First-principles data

Compound, Symmetry, Functional, Result
Ga7La2Ni, I41md, r²SCAN, reflectance (450 nm) 57 %; reflectance (550 nm) 58 %; reflectance (633 nm) 57 %; reflectance (650 nm) 57 %
AuBaGe2Sn, I4mm, r²SCAN, volume 25 Å³ per atom